DFT results

Q: What does HSE06 give for C16H13NO3S2 (P21)?
A: The theoretical smallest direct band-gap energy E_g,dir is 3.36 eV and the theoretical SOC-corrected band gap is 3.36 eV.

Task: estimate the r2SCAN+rVV10 result for KAg2NbSe4 (Ama2).
Answer: theoretical smallest direct band-gap energy E_g,dir 1.60 eV

Task: estimate the HSE06 result for monoclinic Fe1 Mo2 Na1 O8 (No. 15).
Answer: theoretical smallest direct band-gap energy E_g,dir 3.78 eV

Q: What does HSE06 give for Na5AmO4 (Immm)?
A: The theoretical smallest direct band-gap energy E_g,dir is 1.37 eV.

Q: What does HSE06 give for tetragonal La1 O2 Sb2 U1 Zn2 (No. 99)?
A: The theoretical smallest direct band-gap energy E_g,dir is 0.73 eV.

Q: What does HSE06 give for MgFeRhO4 (P4122)?
A: The theoretical smallest direct band-gap energy E_g,dir is 2.61 eV.

Q: What does HSE06 give for triclinic C₇H₅BrO₃ (No. 2)?
A: The theoretical smallest direct band-gap energy E_g,dir is 3.64 eV and the theoretical SOC-corrected band gap is 3.61 eV.

Task: estimate the HSE06 result for orthorhombic Au1 Se3 Sr1 Y1 (No. 63).
Answer: theoretical smallest direct band-gap energy E_g,dir 2.02 eV, theoretical SOC-corrected band gap 1.93 eV and theoretical direct gap E_g,dir with spin-orbit coupling included 1.93 eV

Task: estimate the HSEsol result for orthorhombic Fe1 La4 S10 Sb2 (No. 57).
Answer: theoretical smallest direct band-gap energy E_g,dir 1.92 eV

Task: estimate the HSE06 result for monoclinic Ba2 Cl1 F7 Ni2 (No. 11).
Answer: theoretical smallest direct band-gap energy E_g,dir 5.84 eV

Task: estimate the HSE06 result for Ra2MnBr6 (P21/c).
Answer: theoretical smallest direct band-gap energy E_g,dir 4.83 eV and theoretical SOC-corrected band gap 4.77 eV

Task: estimate the HSE06 result for triclinic Mn1 O6 Ta1 Zn2 (No. 1).
Answer: theoretical smallest direct band-gap energy E_g,dir 2.99 eV and theoretical SOC-corrected band gap 2.73 eV

Q: What does r2SCAN give for triclinic Ba1 Mg1 Nb1 O6 Y1 (No. 1)?
A: The theoretical smallest direct band-gap energy E_g,dir is 4.08 eV.

Q: What does HSE06 give for orthorhombic Cs2 O3 Pb2 (No. 52)?
A: The theoretical smallest direct band-gap energy E_g,dir is 2.30 eV, the theoretical SOC-corrected band gap is 1.83 eV, the D_calc is 6.24 g cm⁻³ and the energy relative to competing phases is -52 meV per atom.

Q: What does HSE06 give for monoclinic Cu1 Li1 O4 Sn1 (No. 12)?
A: The theoretical smallest direct band-gap energy E_g,dir is 2.55 eV and the theoretical SOC-corrected band gap is 2.36 eV.

Task: estimate the HSE06 result for monoclinic H1 S2 Y1 (No. 11).
Answer: theoretical smallest direct band-gap energy E_g,dir 3.12 eV and theoretical SOC-corrected band gap 3.05 eV

Q: What does r2SCAN+rVV10 give for rhombohedral Cl6 K2 Pb1 Sn1 (No. 146)?
A: The theoretical smallest direct band-gap energy E_g,dir is 3.34 eV and the theoretical SOC-corrected band gap is 2.56 eV.

Task: estimate the r2SCAN+rVV10 result for triclinic C₆H₁₂Ga₄O₁₈P₆ (No. 2).
Answer: theoretical smallest direct band-gap energy E_g,dir 5.58 eV

Task: estimate the HSE06 result for monoclinic As2 S2 Te1 (No. 14).
Answer: theoretical smallest direct band-gap energy E_g,dir 2.10 eV

Task: estimate the HSE06 result for tetragonal Cr2 O6 Sr3 (No. 139).
Answer: theoretical smallest direct band-gap energy E_g,dir 1.29 eV

Q: What does HSE06 give for rhombohedral F6 Rh1 Sr1 (No. 148)?
A: The theoretical smallest direct band-gap energy E_g,dir is 2.32 eV.

Q: What does HSE06 give for PbAl2O4 (Ama2)?
A: The theoretical smallest direct band-gap energy E_g,dir is 5.27 eV, the theoretical SOC-corrected band gap is 5.02 eV and the theoretical direct gap E_g,dir with spin-orbit coupling included is 5.02 eV.

In experiments on CuCl (F-43m), the band gap is 3.42 eV (single crystal, direct).
Q: What does r2SCAN give for nantokite (CuCl)?
A: The theoretical smallest direct band-gap energy E_g,dir is 0.97 eV.

Q: What does HSE06 give for triclinic C₆H₄AgN₅ (No. 2)?
A: The theoretical smallest direct band-gap energy E_g,dir is 4.07 eV and the theoretical SOC-corrected band gap is 3.98 eV.

Task: estimate the HSE06 result for cordierite (Mg₂Al₄Si₅O₁₈).
Answer: theoretical smallest direct band-gap energy E_g,dir 6.72 eV and theoretical SOC-corrected band gap 6.72 eV

Q: What does r2SCAN-L give for elpasolite Cs₂AgSbCl₆?
A: The theoretical smallest direct band-gap energy E_g,dir is 2.55 eV.

Task: estimate the HSE06 result for KCaVO4 (Pna21).
Answer: theoretical smallest direct band-gap energy E_g,dir 5.61 eV, D_calc 2.39 g cm⁻³ and energy relative to competing phases 32 meV per atom

Task: estimate the r2SCAN result for BaScSnWO5N (Cm).
Answer: theoretical smallest direct band-gap energy E_g,dir 2.46 eV

Task: estimate the HSE06 result for monoclinic Ba2 I1 O2 S1 Sb1 (No. 11).
Answer: theoretical smallest direct band-gap energy E_g,dir 3.68 eV, theoretical SOC-corrected band gap 3.44 eV and theoretical direct gap E_g,dir with spin-orbit coupling included 3.61 eV

Task: estimate the r2SCAN+U result for monoclinic Fe2 Ni1 O4 (No. 12).
Answer: theoretical smallest direct band-gap energy E_g,dir 2.26 eV

Task: estimate the HSE06 result for triclinic Br2 Cl3 Re1 (No. 2).
Answer: theoretical smallest direct band-gap energy E_g,dir 0.37 eV

Task: estimate the HSE06 result for cubic F6 Ga1 U1 (No. 225).
Answer: theoretical smallest direct band-gap energy E_g,dir 3.52 eV